Computed values

| crystal | symmetry | theory | result |
|---|---|---|---|
| AgLi3Te6U2 | C2/m | r²SCAN+rVV10 | conventional cell volume (24 atoms) 671.8 Å³ |
| CdGeNa2Se4 | I-42m | PET-OMat-S (machine-learned potential) | conventional cell volume (16 atoms) 403.7 Å³ |
| La31O32S16Se8Sn | Cm | DFT-r2SCAN | conventional cell volume (Z = 4) 7216 Å³ |
| Ca2MgWO6 | I4/m | DFT-r2SCAN | conventional cell volume 231.4 Å³; number of formula units Z 2; volume per atom 11.57 Å³ |
| AgLi2Sb | F-43m | r²SCAN+rVV10 | conventional cell volume (Z = 4) 285.3 Å³ |
| As2NaTa | I-42d | HSEsol | conventional cell volume 458.2 Å³; number of atoms in the cell 16; volume per atom 28.64 Å³ |
| Mg3Ge3V2O12 | I212121 | r²SCAN+U | conventional cell volume (Z = 4) 837.6 Å³ |
| Cd2OTe | I-42d | DFT-HSE06 | conventional cell volume (16 atoms) 381.0 Å³; volume per atom 23.81 Å³ |
| Mo3NbS2Se6 | P3m1 | r²SCAN+D3(BJ) | conventional cell volume (12 atoms) 241.9 Å³ |
| Mn3Sn2Sb | Cmcm | DFT-r2SCAN | conventional cell volume 501.8 Å³; number of formula units Z 4 |
| Sn2GeSiO6 | R3 | r²SCAN+rVV10 | conventional cell volume (hexagonal axes, 30 atoms) 418.4 Å³; volume per atom 13.95 Å³ |
| AlRh2Sc | P4/mmm | DFT-r2SCAN | conventional cell volume (4 atoms) 59.08 Å³ |
| chalcopyrite AsGa2P | I-42d | DFT-r2SCAN | conventional cell volume (16 atoms) 343.2 Å³ |
| GdPd | Cmcm | r²SCANh | conventional cell volume 183.4 Å³; number of atoms in the cell 8 |
| HfLaO6RbZr | Cm | SevenNet-l3i5 (machine-learned potential) | conventional cell volume (20 atoms) 292.1 Å³; volume per atom 14.60 Å³ |
| ScTe (scandium monotelluride) | Fm-3m | r²SCAN+rVV10 | conventional cell volume (Z = 4) 201.2 Å³ |